Calculated properties

- Hg₂As₃Br (space group C2/c, No. 15), point defect Cl_Br, at the chemical potential limit most favorable to the defect: r²SCAN+rVV10 with HSE06 band edges defect formation energy at mid-gap 0.04 eV
- ErMoO4F (space group P21/c), F vacancy, in the growth that favours it most: r²SCAN with HSE06 band edges (remark: further charges may be stable) defect formation energy ΔHD,q (q = +1, EF = EV) -3.20 eV, defect formation energy ΔHD,q (q = 0, EF = EV) 0.85 eV
- zinc-blende BeO, conduction-band electrons: r²SCAN + SOC maximum S²σ/τ at 300 K 9.2 ×10¹⁰ W/(m K² s), maximum S²σ/τ at 600 K 26 ×10¹⁰ W/(m K² s), maximum S²σ/τ at 900 K 47 ×10¹⁰ W/(m K² s)
- CrAu₅ (space group Cmmm, No. 65), under biaxial strain of -2.25% in the (001) plane: HSE06 electronic density of states near the Fermi level (within about 0.4 eV) 0.223 states/eV per atom, maximum spin magnetic moment on a single atom 4.090 μB
- MgCd₇Te₈ (space group F-43m, No. 216): r²SCAN+rVV10 avg. Bader vol. (Mg) 7.7 Å3, avg. Bader vol. (Cd) 24.5 Å3, avg. Bader vol. (Te) 46.4 Å3
- Li₄HfRuO₆ (space group C2, No. 5): r2SCAN avg. Bader vol. (Li) 3.0 Å3, avg. Bader vol. (Hf) 9.7 Å3, avg. Bader vol. (Ru) 10.7 Å3, avg. Bader vol. (O) 13.6 Å3
- InTi₂Br₈ (space group C2/m, No. 12): HSE06 calculated E_gap 1.07 eV
- DyYCu₂O₂Se₂ (space group P4mm, No. 99): r2SCAN effective mass of holes in the a–b plane 0.63 m₀, hole effective mass along [001] 3.0 m₀